Calculated properties

compound; space group; system; theory; result
CaLa14Al; P4/mmm; -; DFT-r2SCAN; "11 component of the elastic stiffness tensor in Voigt notation 44.5 GPa; 12 component of the elastic stiffness tensor in Voigt notation 5.1 GPa; 13 component of the elastic stiffness tensor in Voigt notation 18.1 GPa; 33 component of the elastic stiffness tensor in Voigt notation 37.2 GPa; 44 component of the elastic stiffness tensor in Voigt notation 23.9 GPa; 66 component of the elastic stiffness tensor in Voigt notation 9.8 GPa"
orthorhombic BiTaO4(010) on an orthorhombic BiNbO4(010) substrate; -; -; r2SCAN+rVV10 with HSE06 band edges; conduction band offset ΔEc (positive if lower in BiNbO4) 0.15 eV
Na2P2S6; P21/m; -; DFT-r2SCAN; highest polar LO phonon frequency 693 cm^-1
SmAuAl(0 0 1) slab; Pnma; terminated by Sm over Au; DFT-r2SCAN; work function 3.16 eV
SrAg8In3; R3m; -; DFT-r2SCAN; volume per atom 20.8 A^3/atom
SrPdPt2O6; Cmmm; at 300 K; DFT-r2SCAN; "lattice thermal conductivity 39 W m-1 K-1; lattice contribution to thermal conductivity in the isotopically pure limit 40 W m-1 K-1; κph with boundary scattering for 100 nm grains 17 W m-1 K-1; thermal diffusivity of the lattice 15 mm²/s; CV/V 2.53 MJ/(m³ K); heat-capacity-weighted anharmonic linewidth-to-frequency ratio in percent 0.46"
SrMg2ReN4; Pmn21; -; DFT-r2SCAN; energy offset ΔE to the next same-spin valence band 0.00 eV
NiPt2Se6; C2/m; -; HSE06+SOC; "undoped Seebeck coefficient α at 300 K (scattering rate ∝ DOS) -131 uV/K; undoped Seebeck coefficient α at 600 K (scattering rate ∝ DOS) 12 uV/K; undoped Seebeck coefficient α at 900 K (scattering rate ∝ DOS) 50 uV/K"